Computed values

Formula, Symmetry, Functional, Result
rhombohedral K₂Al(IO₃)₆, "R3̄, no. 148", r2SCAN, potassium electric field gradient (V_zz) 0.93 ×10²¹ V/m²; asymmetry parameter of the electric field gradient at K 0.00; absolute value of eQV_zz/h at the potassium nucleus 1.35 MHz; highest zero-field quadrupole resonance frequency of the K nuclei 0.677 MHz; aluminum electric field gradient (V_zz) -0.12 ×10²¹ V/m²; asymmetry parameter of the electric field gradient at Al 0.00
triclinic C₁₆H₂₂STi, "P1̄, no. 2", r2SCAN+rVV10, titanium electric field gradient (V_zz) 5.11 ×10²¹ V/m²; asymmetry parameter of the electric field gradient at Ti 0.72; absolute value of eQV_zz/h at the titanium nucleus 30.5 MHz; highest zero-field quadrupole resonance frequency of the Ti nuclei 6.18 MHz; sulfur electric field gradient (V_zz) 17.3 ×10²¹ V/m²; asymmetry parameter of the electric field gradient at S 0.29
tetragonal FePt₄Au, "P4/mmm, no. 123", r2SCAN, iron electric field gradient (V_zz) 1.12 ×10²¹ V/m²; asymmetry parameter of the electric field gradient at Fe 0.00
cubic Ni₂Pt₆B, "Fm3̄m, no. 225", r2SCAN, nickel electric field gradient (V_zz) 11.8 ×10²¹ V/m²; asymmetry parameter of the electric field gradient at Ni 0.00; absolute value of eQV_zz/h at the nickel nucleus 46.3 MHz; highest zero-field quadrupole resonance frequency of the Ni nuclei 23.1 MHz; boron electric field gradient (V_zz) -0.03 ×10²¹ V/m²
orthorhombic AgAuF₄, "Fddd, no. 70", r2SCAN, silver electric field gradient (V_zz) -3.99 ×10²¹ V/m²; fluorine electric field gradient (V_zz) 20.5 ×10²¹ V/m²; asymmetry parameter of the electric field gradient at F 0.10
triclinic C₁₂H₁₆GaNO₅W, "P1̄, no. 2", r2SCAN+rVV10, nitrogen electric field gradient (V_zz) -5.75 ×10²¹ V/m²; asymmetry parameter of the electric field gradient at N 0.02; absolute value of eQV_zz/h at the nitrogen nucleus 2.84 MHz; highest zero-field quadrupole resonance frequency of the N nuclei 2.14 MHz; gallium electric field gradient (V_zz) -18.0 ×10²¹ V/m²; asymmetry parameter of the electric field gradient at Ga 0.71
rhombohedral Bi₆SnTe₁₀, "R3̄m, no. 166", r2SCAN+rVV10, tin electric field gradient (V_zz) 0.62 ×10²¹ V/m²; asymmetry parameter of the electric field gradient at Sn 0.00
Rb2CdZn2O4, C2/m, r2SCAN, zinc electric field gradient (V_zz) 6.62 ×10²¹ V/m²; asymmetry parameter of the electric field gradient at Zn 0.29; absolute value of eQV_zz/h at the zinc nucleus 19.5 MHz; highest zero-field quadrupole resonance frequency of the Zn nuclei 5.76 MHz
monoclinic C₉H₆F₃N, "P2₁/c, no. 14", r2SCAN+rVV10, nitrogen electric field gradient (V_zz) -7.88 ×10²¹ V/m²; asymmetry parameter of the electric field gradient at N 0.09; absolute value of eQV_zz/h at the nitrogen nucleus 3.89 MHz; highest zero-field quadrupole resonance frequency of the N nuclei 3.01 MHz
orthorhombic CsCa₂Br₅, "Immm, no. 71", r2SCAN+rVV10, cesium electric field gradient (V_zz) -5.87 ×10²¹ V/m²; asymmetry parameter of the electric field gradient at Cs 0.68; absolute value of eQV_zz/h at the cesium nucleus 0.487 MHz; highest zero-field quadrupole resonance frequency of the Cs nuclei 0.099 MHz; calcium electric field gradient (V_zz) -0.52 ×10²¹ V/m²; asymmetry parameter of the electric field gradient at Ca 0.34
monoclinic Ba₆Sb₂PN, "P2₁/c, no. 14", r2SCAN+rVV10, antimony electric field gradient (V_zz) -4.20 ×10²¹ V/m²; asymmetry parameter of the electric field gradient at Sb 0.87; absolute value of eQV_zz/h at the antimony nucleus 55.2 MHz; highest zero-field quadrupole resonance frequency of the Sb nuclei 14.9 MHz; phosphorus electric field gradient (V_zz) 0.98 ×10²¹ V/m²; asymmetry parameter of the electric field gradient at P 0.55
tetragonal Tl₂Ba₂CuO₆, -, r2SCAN+U, copper electric field gradient (V_zz) -4.32 ×10²¹ V/m²; asymmetry parameter of the electric field gradient at Cu 0.00; absolute value of eQV_zz/h at the copper nucleus 23.0 MHz; highest zero-field quadrupole resonance frequency of the Cu nuclei 11.5 MHz
AgSeF5, Cc, r2SCAN, silver electric field gradient (V_zz) 6.48 ×10²¹ V/m²; asymmetry parameter of the electric field gradient at Ag 0.34; selenium electric field gradient (V_zz) -22.0 ×10²¹ V/m²; asymmetry parameter of the electric field gradient at Se 0.04
tetragonal FeCoGe₄, "I4/mcm, no. 140", r2SCAN, iron electric field gradient (V_zz) 2.28 ×10²¹ V/m²; asymmetry parameter of the electric field gradient at Fe 0.00; cobalt electric field gradient (V_zz) -2.23 ×10²¹ V/m²; asymmetry parameter of the electric field gradient at Co 0.00; absolute value of eQV_zz/h at the cobalt nucleus 22.6 MHz; highest zero-field quadrupole resonance frequency of the Co nuclei 4.85 MHz
triclinic Ag₅Au₄Ga, "P1̄, no. 2", r2SCAN, gallium electric field gradient (V_zz) 2.43 ×10²¹ V/m²; asymmetry parameter of the electric field gradient at Ga 0.52; absolute value of eQV_zz/h at the gallium nucleus 10.1 MHz; highest zero-field quadrupole resonance frequency of the Ga nuclei 5.25 MHz
orthorhombic MgTaIr₂, "Pmmm, no. 47", r2SCAN, magnesium electric field gradient (V_zz) 0.30 ×10²¹ V/m²; asymmetry parameter of the electric field gradient at Mg 0.85; absolute value of eQV_zz/h at the magnesium nucleus 1.44 MHz; highest zero-field quadrupole resonance frequency of the Mg nuclei 0.389 MHz; tantalum electric field gradient (V_zz) 3.07 ×10²¹ V/m²
tetragonal YRhSi, "P4/nmm, no. 129", r2SCAN, yttrium electric field gradient (V_zz) -2.46 ×10²¹ V/m²; asymmetry parameter of the electric field gradient at Y 0.00; rhodium electric field gradient (V_zz) -2.04 ×10²¹ V/m²; asymmetry parameter of the electric field gradient at Rh 0.00; silicon electric field gradient (V_zz) -0.96 ×10²¹ V/m²; asymmetry parameter of the electric field gradient at Si 0.00
Hg3Cd3P2Cl6, P-3m1, r2SCAN+rVV10, phosphorus electric field gradient (V_zz) -0.67 ×10²¹ V/m²; asymmetry parameter of the electric field gradient at P 0.00; chlorine electric field gradient (V_zz) 7.52 ×10²¹ V/m²; asymmetry parameter of the electric field gradient at Cl 0.94; absolute value of eQV_zz/h at the chlorine nucleus 14.9 MHz; highest zero-field quadrupole resonance frequency of the Cl nuclei 8.45 MHz
tetragonal LaCo₂GeB, "I4mm, no. 107", r2SCAN, boron electric field gradient (V_zz) 1.47 ×10²¹ V/m²; asymmetry parameter of the electric field gradient at B 0.00; absolute value of eQV_zz/h at the boron nucleus 1.44 MHz; highest zero-field quadrupole resonance frequency of the B nuclei 0.719 MHz
orthorhombic V₂Co₃B₂, "Cmmm, no. 65", r2SCAN, vanadium electric field gradient (V_zz) 0.76 ×10²¹ V/m²; asymmetry parameter of the electric field gradient at V 0.59; absolute value of eQV_zz/h at the vanadium nucleus 0.949 MHz; highest zero-field quadrupole resonance frequency of the V nuclei 0.196 MHz; boron electric field gradient (V_zz) 0.04 ×10²¹ V/m²; asymmetry parameter of the electric field gradient at B 0.34
tetragonal Hf₂TiAlC, "P4/mmm, no. 123", r2SCAN, hafnium electric field gradient (V_zz) -54.4 ×10²¹ V/m²; asymmetry parameter of the electric field gradient at Hf 0.00; absolute value of eQV_zz/h at the hafnium nucleus 4431 MHz; highest zero-field quadrupole resonance frequency of the Hf nuclei 950 MHz; titanium electric field gradient (V_zz) -13.8 ×10²¹ V/m²; asymmetry parameter of the electric field gradient at Ti 0.00
trigonal SrCrTeO₆, "P3̄1c, no. 163", r2SCAN, strontium electric field gradient (V_zz) -4.62 ×10²¹ V/m²; asymmetry parameter of the electric field gradient at Sr 0.63; absolute value of eQV_zz/h at the strontium nucleus 34.1 MHz; highest zero-field quadrupole resonance frequency of the Sr nuclei 5.49 MHz; chromium electric field gradient (V_zz) -8.10 ×10²¹ V/m²; asymmetry parameter of the electric field gradient at Cr 0.01
monoclinic Ba₃AuN, "P2₁/m, no. 11", r2SCAN+rVV10, nitrogen electric field gradient (V_zz) -0.27 ×10²¹ V/m²; absolute value of eQV_zz/h at the nitrogen nucleus 0.135 MHz; highest zero-field quadrupole resonance frequency of the N nuclei 0.106 MHz
SrTiSi2O7, Cmcm, r2SCAN, strontium electric field gradient (V_zz) -4.43 ×10²¹ V/m²; asymmetry parameter of the electric field gradient at Sr 0.00; absolute value of eQV_zz/h at the strontium nucleus 32.7 MHz; highest zero-field quadrupole resonance frequency of the Sr nuclei 5.45 MHz; titanium electric field gradient (V_zz) -1.38 ×10²¹ V/m²; asymmetry parameter of the electric field gradient at Ti 0.35
monoclinic KLiZrTe₃, "P2₁/m, no. 11", r2SCAN+rVV10, potassium electric field gradient (V_zz) -0.40 ×10²¹ V/m²; asymmetry parameter of the electric field gradient at K 0.84; absolute value of eQV_zz/h at the potassium nucleus 0.587 MHz; highest zero-field quadrupole resonance frequency of the K nuclei 0.326 MHz; lithium electric field gradient (V_zz) 0.02 ×10²¹ V/m²; asymmetry parameter of the electric field gradient at Li 0.22
monoclinic K₂WBr₄Cl₂, "C2/m, no. 12", r2SCAN+U+rVV10, potassium electric field gradient (V_zz) -0.53 ×10²¹ V/m²; asymmetry parameter of the electric field gradient at K 0.17; absolute value of eQV_zz/h at the potassium nucleus 0.779 MHz; highest zero-field quadrupole resonance frequency of the K nuclei 0.391 MHz; tungsten electric field gradient (V_zz) -24.6 ×10²¹ V/m²; asymmetry parameter of the electric field gradient at W 0.76
monoclinic Sc₈NiZn₂, "C2/m, no. 12", r2SCAN, nickel electric field gradient (V_zz) -3.09 ×10²¹ V/m²; asymmetry parameter of the electric field gradient at Ni 0.31; absolute value of eQV_zz/h at the nickel nucleus 12.1 MHz; highest zero-field quadrupole resonance frequency of the Ni nuclei 6.15 MHz; zinc electric field gradient (V_zz) -4.42 ×10²¹ V/m²; asymmetry parameter of the electric field gradient at Zn 0.40
tetragonal PdIn₆, "P4/mmm, no. 123", r2SCAN, palladium electric field gradient (V_zz) -0.94 ×10²¹ V/m²; asymmetry parameter of the electric field gradient at Pd 0.00; absolute value of eQV_zz/h at the palladium nucleus 14.9 MHz; highest zero-field quadrupole resonance frequency of the Pd nuclei 4.48 MHz
cubic V₆AuGe, "Pm3̄, no. 200", r2SCAN, vanadium electric field gradient (V_zz) 1.71 ×10²¹ V/m²; asymmetry parameter of the electric field gradient at V 0.88; absolute value of eQV_zz/h at the vanadium nucleus 2.15 MHz; highest zero-field quadrupole resonance frequency of the V nuclei 0.422 MHz; germanium electric field gradient (V_zz) 1.40 ×10²¹ V/m²; asymmetry parameter of the electric field gradient at Ge 0.00
tetragonal RbAt₂F, "P4/mmm, no. 123", r2SCAN+rVV10, rubidium electric field gradient (V_zz) 2.66 ×10²¹ V/m²; asymmetry parameter of the electric field gradient at Rb 0.00; absolute value of eQV_zz/h at the rubidium nucleus 8.59 MHz; highest zero-field quadrupole resonance frequency of the Rb nuclei 4.29 MHz; astatine electric field gradient (V_zz) 279 ×10²¹ V/m²; asymmetry parameter of the electric field gradient at At 0.00
ZrTi2Mn, Immm, r2SCAN, zirconium electric field gradient (V_zz) -6.77 ×10²¹ V/m²; asymmetry parameter of the electric field gradient at Zr 0.28; absolute value of eQV_zz/h at the zirconium nucleus 28.8 MHz; highest zero-field quadrupole resonance frequency of the Zr nuclei 8.51 MHz; titanium electric field gradient (V_zz) 3.11 ×10²¹ V/m²; asymmetry parameter of the electric field gradient at Ti 0.04
trigonal W₂TeSe₃, "P3m1, no. 156", r2SCAN+rVV10, tellurium electric field gradient (V_zz) -16.0 ×10²¹ V/m²; asymmetry parameter of the electric field gradient at Te 0.00